DFT results

r2SCAN meta-GGA run on rhombohedral YbNbN2 (R-3m) finished: net magnetic moment = 0.00 μB per atom
r2SCAN+rVV10 run on triclinic PbC6ClF (P1) finished: calculated band gap = 0.28 eV
r2SCAN meta-GGA run on rhombohedral LiOCN (R3m) (remark: without LO-TO splitting) finished: highest zone-center phonon frequency = 2288 cm⁻¹
PET-OMAD, harmonic (on a structure that the potential relaxed and DFT didn't) run on BeZnSn2Sb4 (I-42m) finished: lowest optical phonon at Γ (negative if imaginary) by a learned potential = 46 cm⁻¹, highest phonon at Γ without the LO shift by a learned potential = 460 cm⁻¹, lowest phonon among the waves that double the cell (negative if imaginary) by a learned potential = 33 cm⁻¹, most imaginary phonon (negative, or 0 if there is none) by a learned potential = 0 cm⁻¹, top of the phonon spectrum by a learned potential = 466 cm⁻¹, mean phonon frequency by a learned potential = 159 cm⁻¹